| Crystal | Space group | lab value | Method | Remark | Formation enthalpy [eV per atom] |
|---|---|---|---|---|---|
| Sn3Yb5 | P6_3/mcm | - | DFT-r2SCAN | - | -0.74 |
| AgO3Pu | Pnma | - | DFT-r2SCAN | - | -2.14 |
| Ca8RhZn2 | C2/m | - | DFT-r2SCAN | - | -0.15 |
| Cl7Ge2Tl3 | I4/mmm | - | r2SCAN+rVV10 | - | -1.06 |
| NdCu3Ru4O12 | Im-3 | - | DFT-r2SCAN | - | -1.36 |
| FeNiSi8 | Cmmm | - | DFT-HSE06 | - | 0.01 |
| MgSe2Te3Zn4 | R3m | - | r2SCAN+SOC | doubtful: it includes the strain energy of another functional's geometry | -0.77 |
| Ba2PtZn3Ga4 | P-4m2 | - | DFT-r2SCAN | - | -0.48 |
| Cs2MoSe4 | Pnma | - | r2SCAN+rVV10 | - | -1.04 |
| hexagonal gallium(II) sulfide | - | formation enthalpy -209.2 kJ/mol, or -1.084 eV/atom (hexagonal, 298 K) | BEEF-vdW | - | -0.67 |
| Cr3Ti2W | P4/mmm | - | MACE-MPA-0 (machine-learned potential) | - | 0.02 |
| Th3P4-type La3Te4 | - | - | DFT-r2SCAN | - | -1.86 |